Calculated properties

intermetallic V₆CrRu [Cmmm, no. 65] was studied in r²SCAN, where its unit-cell volume (Z = 2) equals 206.8 Å³.

Sn₃SiS₈ [C2, no. 5] was studied in PET-OMat-S (machine-learned potential), where its volume of the conventional unit cell equals 674.1 Å³ and its number of formula units Z equals 2.

InAlPSb [R3m, no. 160] was studied in PET-OMat-S (machine-learned potential), where its unit cell volume (hexagonal axes) equals 338.5 Å³ and its number of formula units Z equals 3.

Within r2SCAN+U, GeVO₄ [I4₁md, no. 109] is found to have a unit-cell volume of 229.4 Å³, a number of atoms in the cell of 24 and a volume per atom of 9.560 Å³.